First-principles data

Formula	Space group	Case	Theory	κ<sub>ph</sub> ∥ a [W/mK]	b-axis lattice thermal conductivity [W/mK]	c-axis lattice thermal conductivity [W/mK]	experiment
KBe<sub>2</sub>(BO<sub>3</sub>)F<sub>2</sub>	R32	for T = 300 K	r2SCAN	4.2	4.2	1.1	thermal conductivity = 2.5 W/(m K) (single crystal)
GeP<sub>2</sub>Se<sub>6</sub>	R3	for T = 300 K	r²SCAN+rVV10	3.5	3.5	0.90	-